Calculated properties

formula; symmetry; functional; single-layer strain on separation from the parent crystal [%]; interlayer distance in the bulk crystal [Å]; shortest interlayer contact distance d_min [Å]
ThHTeBr; R3m; r2SCAN+rVV10; 0.0; 7.20; 4.00
calcium silver fluoride CaAg2F12; P-4m2; r2SCAN+rVV10; -4.7; 6.34; 2.58